alpha-MoHg2O4
functional: r²SCAN + spin-orbit coupling
undoped conductivity over relaxation time (900 K): 0.00010 ×10¹⁸ per Ω m s

Sn2In3Mg2 [P-1]
functional: r2SCAN meta-GGA
field gradient Vzz (Mg): 0.15 ×10²¹ V/m²
field gradient's asymmetry (Mg): 0.25
quadrupole coupling size (Mg): 0.735 MHz
highest NQR line (Mg): 0.218 MHz
field gradient Vzz (Sn): 5.81 ×10²¹ V/m²
field gradient's asymmetry (Sn): 0.84

SnCdAsP [I2_12_12_1]
functional: HSE06 + spin-orbit coupling
undoped Seebeck coefficient (600 K): -464 μV/K
undoped Seebeck coefficient (900 K): -293 μV/K

GdPb4Sb3O13 [R3m]
functional: r2SCAN meta-GGA
energy of formation: -1.78 eV/atom

NbTa6 [R-3]
functional: HSE06 hybrid DFT
remark: without LO-TO splitting
top optical phonon: 161 cm-1

W3Ge [Pm-3n]
functional: DFT-LDA
density of states within about 0.4 eV of the Fermi level: 0.478 states/eV per atom

NaMo2(PO4)3 [C2]
functional: r²SCAN+U
mean Bader basin volume (Na): 9.4 Å³
mean Bader basin volume (Mo): 10.5 Å³
mean Bader basin volume (P): 2.8 Å³
mean Bader basin volume (O): 16.4 Å³

ZnZr4C2Sb [P-6m2]
functional: r2SCAN meta-GGA
electrons per atom (filled shells, Zr 4d): 3.0
band centre from the Fermi level (filled shells, Zr 4d): -2.54 eV
electrons per atom (filled shells, Zn 3d): 9.9
band centre from the Fermi level (filled shells, Zn 3d): -6.82 eV
electrons per atom (filled shells, C 2p): 3.3
band centre from the Fermi level (filled shells, C 2p): -3.25 eV

Al4Sr3O9 [P-1], (010) facet, terminated by Sr over O, from the bulk band edges
functional: HSE06 hybrid DFT
surface electron affinity: 0.13 eV

P63/mmc NbSe2(0001) on F-43m TiPtGe(110)
functional: r²SCAN+rVV10 with HSE06 band edges
remark: this method failed a lab check: a barrier's change between two metals on one substrate
electron barrier: 0.830 eV
hole barrier: 0.675 eV

CaSn [Cmcm]
functional: r2SCAN meta-GGA
plasma energy (a): 3.1 eV
plasma energy (b): 2.3 eV
plasma energy (c): 3.2 eV

AlW on amorphous Al2O3
functional: r²SCAN with HSE06 band edges
remark: a learned potential made the glass; doubtful
hole barrier: 4.643 eV